{"formula": "Hg5S2SeTe2", "sg": "R3m", "xc": "PET-OMat-S (machine-learned potential)", "min. optical phonon freq. at Γ (imag. as negative) [1/cm]": 17.59}
{"formula": "half-Heusler RuTeZr", "case": "+2.4% strain along the [111] axis, no transverse cell relaxation", "xc": "DFT-PBEsol", "min. optical phonon freq. at Γ (imag. as negative) [1/cm]": 172.8}
{"formula": "antifluorite Li2Te", "sg": "Fm-3m", "case": "-0.5% biaxial strain parallel to (001)", "xc": "PBEsol+D3(BJ)", "min. optical phonon freq. at Γ (imag. as negative) [1/cm]": 295.2}
{"formula": "BaCaGa", "sg": "P4/nmm", "xc": "PET-OMAD-S (machine-learned potential)", "min. optical phonon freq. at Γ (imag. as negative) [1/cm]": 40.82}